compound & space group & method & result \\
\hline
tetragonal Ca₃Li₂Al & P4/mmm & r²SCAN & volume of the conventional unit cell 177.1 Å³; number of formula units Z 1 \\
rhombohedral CdZr₂N & R3m & GGA-PBEsol & volume of the unit cell (hexagonal axes, 12 atoms) 204.9 Å³ \\
Ta2Mo9 & C2/m & PET-OMat-S (machine-learned potential) & unit cell volume 355.9 Å³; number of atoms in the cell 22 \\
tetragonal SrBaRhO₄ & I4mm & GGA-PBEsol & unit cell volume (14 atoms) 199.5 Å³ \\
hexagonal Li₂CdAs₂ & P6₃mc & r2SCAN+rVV10 & unit-cell volume 205.7 Å³; number of formula units Z 2 \\
trigonal Mn₂Ga₂Si & P3̄m1 & GGA-PBEsol & unit cell volume (Z = 1) 68.94 Å³ \\
orthorhombic PdPt₃S₄ & Pmmm & HSEsol & volume of the conventional unit cell 145.6 Å³; number of formula units Z 1 \\
tetragonal SnPb₄Ge₅ & I4̄ & PET-OMAD-S (machine-learned potential) & unit cell volume 620.8 Å³; number of atoms in the cell 20 \\